Simulation summary

[r2SCAN+rVV10] amorphous Sb40Ge8Se52 (remark: a learned potential made the glass): harmonic heat capacity (100 K) = 0.198 J/(g K), harmonic heat capacity (150 K) = 0.227 J/(g K), harmonic heat capacity (200 K) = 0.241 J/(g K), harmonic heat capacity (250 K) = 0.248 J/(g K), harmonic heat capacity (300 K) = 0.251 J/(g K), harmonic heat capacity (400 K) = 0.256 J/(g K)
[r2SCAN+rVV10] amorphous Al0.55Si0.45O1.725 (remark: a learned potential made the glass): harmonic heat capacity (100 K) = 0.251 J/(g K), harmonic heat capacity (150 K) = 0.413 J/(g K), harmonic heat capacity (200 K) = 0.552 J/(g K), harmonic heat capacity (250 K) = 0.668 J/(g K), harmonic heat capacity (300 K) = 0.763 J/(g K), harmonic heat capacity (400 K) = 0.902 J/(g K)
[r2SCAN+rVV10] amorphous Hf0.72Sr0.28OxNy (N/(N+O) = 0.18) (remark: a learned potential made the glass): harmonic heat capacity (100 K) = 0.133 J/(g K), harmonic heat capacity (150 K) = 0.188 J/(g K), harmonic heat capacity (200 K) = 0.230 J/(g K), harmonic heat capacity (250 K) = 0.261 J/(g K), harmonic heat capacity (300 K) = 0.283 J/(g K), harmonic heat capacity (400 K) = 0.312 J/(g K)
[r2SCAN+rVV10] amorphous Si71P18Li11 oxide (remark: a learned potential made the glass): harmonic heat capacity (100 K) = 0.276 J/(g K), harmonic heat capacity (150 K) = 0.431 J/(g K), harmonic heat capacity (200 K) = 0.561 J/(g K), harmonic heat capacity (250 K) = 0.671 J/(g K), harmonic heat capacity (300 K) = 0.763 J/(g K), harmonic heat capacity (400 K) = 0.904 J/(g K)